First-principles data

Within DFT (r2SCAN), GdGaO2 (P2/m) (remark: the magnetic order is undecided) is found to have a magnetic moment of 0.02 μB per formula unit.
Within DFT (r2SCAN), Tc2Y (P4_12_12) is found to have a magnetic moment of 0.00 μB/formula unit.
AlFe3Si2 (P4/mmm) was studied in DFT (r2SCAN), where its net moment per formula unit equals 0.00 μB.
Within r2SCAN+rVV10, Cu2PbS4Si (P3_121) is found to have a total spin moment per formula unit of 0.00 μB.
H7Nb4 (P-43m) was studied in DFT (r2SCAN), where its total magnetic moment per formula unit equals 0.00 μB.
Cl6MoTl2 (Fm-3m) was studied in hybrid DFT (HSE06) (remark: another spin order may be lower), where its magnetic moment equals 2.00 μB per formula unit.
Al4La3Si6 (P-3m1) was studied in DFT (r2SCAN), where its net moment per formula unit equals 0.00 μB.
Ba3CrO9Ta2 (P-3m1) was studied in DFT-PBEsol (remark: another spin order may be lower), where its net magnetic moment equals 2.00 μB/formula unit.
Within hybrid DFT (HSE06), Mg2S3Zn (Cmc2_1) is found to have a net magnetic moment of 0.00 μB/formula unit.
KO5TaTi (Pnma) was studied in DFT (r2SCAN), where its total magnetic moment equals 0.00 μB per formula unit.
Within DFT (r2SCAN), O8SnW2 (P2/c) is found to have a magnetic moment of 0.00 μB/formula unit.
Within r2SCAN+rVV10, ClLiO4 (I-42m) is found to have a total magnetic moment per formula unit of 0.00 μB.
Mg4SSe3 (R3m) was studied in r2SCAN+rVV10, where its net magnetic moment equals 0.00 μB/formula unit.
FeNi2Te (Amm2) was studied in DFT (r2SCAN) (remark: the magnetic order is undecided), where its net magnetic moment equals 3.29 μB per formula unit.
Within DFT (r2SCAN), Cs2HgBr4 (P21/c) is found to have a net magnetic moment per formula unit of 0.00 μB.
Within DFT-PBEsol, CoCu8 (I4/mmm) (remark: other calculations of this phase find no net moment) is found to have a magnetic moment of 1.02 μB per formula unit.